Computed values

Calculations on Nb5W4Al (P4/mmm) with DFT (r2SCAN) yield an energy above hull of 62 meV/atom, a cohesive energy of 6.85 eV/atom, a states at Fermi level of 0.43 per eV per atom, an unenhanced Sommerfeld coefficient of 10.1 mJ/(mol K²), a density of 12.1 g/cm³ and a formation energy with spin-orbit coupling of -0.073 eV/atom.

Calculations on Pd5Al (P-62m) with DFT (r2SCAN) yield an energy above hull of 41 meV/atom, a cohesive energy of 4.44 eV/atom, a states at Fermi level of 0.68 per eV per atom, an unenhanced Sommerfeld coefficient of 9.60 mJ/(mol K²) and a density of 10.55 g/cm³.

Calculations on PtAuSn2 (P-3m1) with DFT (r2SCAN) yield an energy above hull of 12 meV/atom, a cohesive energy of 4.26 eV/atom, a states at Fermi level of 0.45 per eV per atom, an unenhanced Sommerfeld coefficient of 4.24 mJ/(mol K²), a density of 12.16 g/cm³ and a formation energy with spin-orbit coupling of -0.346 eV/atom.

With DFT (r2SCAN), we obtain for Ca8Au3As2 (Cmmm) an energy above hull of 77 meV/atom, a cohesive energy of 3.41 eV/atom, a states at Fermi level of 0.48 per eV per atom, an unenhanced Sommerfeld coefficient of 14.8 mJ/(mol K²), a density of 4.85 g/cm³ and a formation energy with spin-orbit coupling of -0.906 eV/atom.

With DFT (r2SCAN), we obtain for Cu2B2Se3S (C2) an isochoric heat capacity (50 K) of 38.4 J/(mol K), an isochoric heat capacity (100 K) of 89.6 J/(mol K), an isochoric heat capacity (200 K) of 142.4 J/(mol K), an isochoric heat capacity (298 K) of 166.4 J/(mol K), an isochoric heat capacity (600 K) of 189.6 J/(mol K) and an isochoric heat capacity (1000 K) of 196.0 J/(mol K).

Calculations on V3Ga2Al (Cmmm) with DFT (r2SCAN) yield a cohesive energy of 4.19 eV/atom, a states at Fermi level of 0.51 per eV per atom, an unenhanced Sommerfeld coefficient of 7.26 mJ/(mol K²) and a density of 6.11 g/cm³.

Calculations on FeRh2Ir (Cmmm) with DFT (r2SCAN) yield an energy above hull of 11 meV/atom, a cohesive energy of 5.79 eV/atom, a states at Fermi level of 0.87 per eV per atom, an unenhanced Sommerfeld coefficient of 8.16 mJ/(mol K²), a density of 13.87 g/cm³ and a formation energy with spin-orbit coupling of -0.126 eV/atom.

With PBEsol+DMFT, we obtain for TiTaB2 (Amm2) an electronic heat capacity coefficient γ of 3.940 mJ/(mol K²).

Calculations on Co3Ni4 (I4/mmm) (uniaxial strain ∥ [001]: +1.6%) with PBEsol+DMFT yield an electronic heat capacity coefficient γ of 140.00 mJ/(mol K²).

Calculations on SrFePdAs2 (I-4m2) with DFT (r2SCAN) yield an energy above hull of 40 meV/atom, a cohesive energy of 3.96 eV/atom, a states at Fermi level of 0.45 per eV per atom, an unenhanced Sommerfeld coefficient of 5.35 mJ/(mol K²) and a density of 6.55 g/cm³.

Calculations on La2ZnPtO6 (R-3) with DFT (r2SCAN) yield a vibrational entropy (50 K) of 23 J/(mol K), a vibrational entropy (100 K) of 75 J/(mol K), a vibrational entropy (200 K) of 170 J/(mol K), a vibrational entropy (298 K) of 245 J/(mol K), a vibrational entropy (600 K) of 400 J/(mol K) and a vibrational entropy (1000 K) of 523 J/(mol K).

Calculations on V2MoF8 (C2/m) with r2SCAN+U yield an energy above hull of 70 meV/atom, a states at Fermi level of 0.70 per eV per atom, an unenhanced Sommerfeld coefficient of 18.1 mJ/(mol K²) and a density of 4.13 g/cm³.